- CrLiGe2O6 (P21/c, no. 14): BEEF-vdW unit cell volume (40 atoms) 452.8 Å³, volume per atom 11.32 Å³
- ZnMgSe2 (R-3m, no. 166): HSE unit cell volume (hexagonal axes) 236.5 Å³, number of formula units Z 3
- WBi6O12 (R-3, no. 148): r2SCAN+D3(BJ) unit cell volume (hexagonal axes) 868.5 Å³, number of atoms in the cell 57, volume per atom 15.24 Å³
- BeMoB (I41md, no. 109): r²SCAN unit cell volume (12 atoms) 111.5 Å³, volume per atom 9.290 Å³